PbBi6O4(PO4)4 in P-1 by a learned potential, harmonic, at constant volume, without any electrons' part, on a structure that the potential relaxed and DFT didn't -> harmonic heat capacity at 298 K by a learned potential 558 J/(mol K)
strontium plumbate (SrPbO3) in R-3 by a learned potential, harmonic, at constant volume, without any electrons' part, on a structure that the potential relaxed and DFT didn't -> harmonic heat capacity at 298 K by a learned potential 103.5 J/(mol K)
Ba5OS4 in R-3m by a learned potential, harmonic, at constant volume, on a structure that the potential relaxed and DFT didn't -> harmonic heat capacity at 298 K by a learned potential 238 J/(mol K)
ScTi2N3 (scandium titanium nitride) in P-3m1, element: Ti by a learned potential, harmonic, at constant volume, without any electrons' part, on a structure that the potential relaxed and DFT didn't -> harmonic heat capacity at 298 K by a learned potential 106.8 J/(mol K)
NaTlSb2TeS3 in P-1 by a learned potential, harmonic, at constant volume, on a structure that the potential relaxed and DFT didn't -> harmonic heat capacity at 298 K by a learned potential 190.4 J/(mol K)
NiAl3SiN5 in P-42m by PET-MAD, harmonic, at constant volume, on a structure that the potential relaxed and DFT didn't -> harmonic heat capacity at 298 K by a learned potential 150 J/(mol K)
double perovskite strontium nickel tungstate (Sr2NiWO6) in I4/m by a learned potential, harmonic, at constant volume, on a structure that the potential relaxed and DFT didn't -> harmonic heat capacity at 298 K by a learned potential 197 J/(mol K)
InSi3N5 in Pna21 by PET-MAD, harmonic, at constant volume, on a structure that the potential relaxed and DFT didn't -> harmonic heat capacity at 298 K by a learned potential 132.3 J/(mol K)
AuSbF6 in P-1 by a learned potential, harmonic, at constant volume, without any electrons' part, on a structure that the potential relaxed and DFT didn't -> harmonic heat capacity at 298 K by a learned potential 162.4 J/(mol K)
Rb2PtAs2 (rubidium platinum arsenide) in Cmcm by a learned potential, harmonic, at constant volume, on a structure that the potential relaxed and DFT didn't -> harmonic heat capacity at 298 K by a learned potential 121.0 J/(mol K)
ScMg2Si2 (scandium magnesium silicide) in P21/c by PET-MAD, harmonic, at constant volume, on a structure that the potential relaxed and DFT didn't -> harmonic heat capacity at 298 K by a learned potential 110.5 J/(mol K)
SmCoSi2 (samarium cobalt silicide) in Cmcm by a learned potential, harmonic, at constant volume, without any electrons' part, on a structure that the potential relaxed and DFT didn't -> harmonic heat capacity at 298 K by a learned potential 89.6 J/(mol K)
GeC in P21/m by PET-MAD, harmonic, at constant volume, on a structure that the potential relaxed and DFT didn't -> harmonic heat capacity at 298 K by a learned potential 31.8 J/(mol K)
Sc2WN4 (scandium tungsten nitride) in Pnma by PET-MAD, harmonic, at constant volume, on a structure that the potential relaxed and DFT didn't -> harmonic heat capacity at 298 K by a learned potential 126.7 J/(mol K)
LaAg6Cd5 in I41/a, element: La by a learned potential, harmonic, at constant volume, without any electrons' part, on a structure that the potential relaxed and DFT didn't -> harmonic heat capacity at 298 K by a learned potential 293 J/(mol K)
Sr2Bi2O2Se3 in C2/m by a learned potential, harmonic, at constant volume, on a structure that the potential relaxed and DFT didn't -> harmonic heat capacity at 298 K by a learned potential 207.0 J/(mol K)
Al4Ge3 in P-4m2 by PET-MAD, harmonic, at constant volume, on a structure that the potential relaxed and DFT didn't -> harmonic heat capacity at 298 K by a learned potential 160.3 J/(mol K)
Cd4BeO5 (cadmium beryllium oxide) in Pca21 by PET-MAD, harmonic, at constant volume, on a structure that the potential relaxed and DFT didn't -> harmonic heat capacity at 298 K by a learned potential 203 J/(mol K)
Mo5Si2 (molybdenum silicide) in C2/c by PET-MAD, harmonic, at constant volume, on a structure that the potential relaxed and DFT didn't -> harmonic heat capacity at 298 K by a learned potential 156.8 J/(mol K)
Zr3CO4 in P21/m by PET-MAD, harmonic, at constant volume, on a structure that the potential relaxed and DFT didn't -> harmonic heat capacity at 298 K by a learned potential 151.2 J/(mol K)
YMo2N5 (yttrium molybdenum nitride) in Pmmn by PET-MAD, harmonic, at constant volume, on a structure that the potential relaxed and DFT didn't -> harmonic heat capacity at 298 K by a learned potential 145.6 J/(mol K)
InNbO3 (indium niobium oxide) in Pca21 by PET-MAD, harmonic, at constant volume, on a structure that the potential relaxed and DFT didn't -> harmonic heat capacity at 298 K by a learned potential 101.5 J/(mol K)
Ba3Y2P4 (barium yttrium phosphide) in C2/c by PET-MAD, harmonic, at constant volume, on a structure that the potential relaxed and DFT didn't -> harmonic heat capacity at 298 K by a learned potential 212.4 J/(mol K)
Sr-Mg-Zn compound Sr3MgZn3 in Imm2 by a learned potential, harmonic, at constant volume, without any electrons' part, on a structure that the potential relaxed and DFT didn't -> harmonic heat capacity at 298 K by a learned potential 170.8 J/(mol K)
magnesium scandium sulfide (MgSc2S4) in C2/m by a learned potential, harmonic, at constant volume, without any electrons' part, on a structure that the potential relaxed and DFT didn't -> harmonic heat capacity at 298 K by a learned potential 155.4 J/(mol K)
GdSn22SbO48 in Cmm2 by a learned potential, harmonic, at constant volume, without any electrons' part, on a structure that the potential relaxed and DFT didn't -> harmonic heat capacity at 298 K by a learned potential 1310 J/(mol K)
InMo2N3 (indium molybdenum nitride) in P-6m2 by PET-MAD, harmonic, at constant volume, on a structure that the potential relaxed and DFT didn't -> harmonic heat capacity at 298 K by a learned potential 113.4 J/(mol K)
TiNiSi-type TiPtGe, element: Pt by a learned potential, harmonic, at constant volume, without any electrons' part, on a structure that the potential relaxed and DFT didn't -> harmonic heat capacity at 298 K by a learned potential 69.6 J/(mol K)
Ge2SiP4 in Pnma by PET-MAD, harmonic, at constant volume, on a structure that the potential relaxed and DFT didn't -> harmonic heat capacity at 298 K by a learned potential 149.8 J/(mol K)
ZnO3H4 in P31c by a learned potential, harmonic, at constant volume, without any electrons' part, on a structure that the potential relaxed and DFT didn't -> harmonic heat capacity at 298 K by a learned potential 107.2 J/(mol K)
TaMnSi2 in Cmmm by PET-OMat, harmonic, at constant volume, on a structure that the potential relaxed and DFT didn't -> harmonic heat capacity at 298 K by a learned potential 86.4 J/(mol K)
Sc2WO5 (scandium tungsten oxide) in C2/m by PET-MAD, harmonic, at constant volume, on a structure that the potential relaxed and DFT didn't -> harmonic heat capacity at 298 K by a learned potential 152.8 J/(mol K)